Computed values

a Pt(111) [Fm3̄m]/Ga₂O₃(0001) [R3̄c] stack was studied in r2SCAN+rVV10 (remark: this method failed a lab check: work of separation), where its work of interfacial separation equals 1.58 J/m^2.